Computed values

With a learned potential, we obtain for amorphous As27Ge20Si10Te43 a mass per unit volume of 4.891 g/cm3, a number of atoms per unit volume of 31.867 atoms/nm³ and a mean coordination number (MCN) of 2.920.
Calculations on K2NaAlAs2 (Ibam) with r2SCAN+rVV10 yield an electron mass parallel to the c-axis of 0.19 mₑ, an electron effective mass along a of 0.19 mₑ and an electron effective mass me* along the b direction of 0.20 mₑ.
Calculations on Ge4TeSe3 (R3m) with r2SCAN + spin-orbit coupling yield a valence-band spin splitting of 200 meV, a spin-splitting parameter α of the valence band of 1.5 eV Å and a SOC-induced conduction-band spin splitting of 12 meV.
Calculations on Ca2VIr3 (P6_3/mmc) with r2SCAN meta-GGA yield a real part of the dielectric constant at a wavelength of 633 nm of -6.0 and an imaginary permittivity ε″ at 633 nm of 26.